[DFT-r2SCAN] ReAsTe (Pmn21): magnetization M = 0.00 μB per atom
[r²SCAN+rVV10] cubic perovskite BaMoO₃: ρ = 7.07 g cm⁻³, E_hull (compound itself excluded from the hull) = -45 meV per atom, crystal binding energy relative to isolated atoms = 6.07 eV atom⁻¹, Fermi-level density of states = 0.30 per eV per atom [experiment: density = 7.08 g/cm³ (cubic perovskite, theoretical density)]
[our DFT code (r²SCAN)] ZnTe, doped with 10^19.8 cm⁻³ P, grown at 1000 °C with anion share 0.2: log₁₀ of the hole density in cm⁻³ = 19.80, log10 of the compensating charge density in e/cm³ = 15.29, log10 of the solubility limit in cm⁻³ = 20.45, supersaturation expressed as a chemical potential difference = -0.379 eV
[VASP (PBEsol)] Si:Ga (N_Ga = 10^19 cm⁻³, T_growth = 1100 °C): log₁₀ of the hole density in cm⁻³ = 19.00, log10 of the compensating charge density in e/cm³ = 13.31, supersaturation expressed as a chemical potential difference = -0.385 eV
[r²SCAN+U ΔSCF] K2NaAlP2 (Ibam): Stokes shift of the Eu²⁺ emission = 0.21 eV
[r²SCAN+U] Co₂O(PO₄) (C2/c, no. 15): B_0 = 155 GPa
[r²SCAN+D3(BJ)] AlB₃N₄ (Imm2, no. 44), under 6 GPa (remark: doubtful): direction-averaged hole mass m_h (harmonic mean) = 1.106 mₑ
[r²SCAN+rVV10] Na₂SrBi₂O₅ (C2, no. 5): magnetization M = 0.00 μB per atom